{"formula": "tantalum niobium germanide (Ta4NbGe3)", "sg": "I4/mcm", "case": "spin-orbit: if heavy", "xc": "Ziman's formula (on r2SCAN's electron-phonon coupling, with PBEsol's spin-orbit correction)", "phonon-limited TCR at 300 K (r2SCAN, including any SOC correction) [% per K]": 0.358}
{"formula": "Hf-Co-Al compound HfCoAl2", "sg": "Cmcm", "xc": "Ziman's formula (on r2SCAN's electron-phonon coupling, with PBEsol's spin-orbit correction)", "phonon-limited TCR at 300 K (r2SCAN, including any SOC correction) [% per K]": 0.370}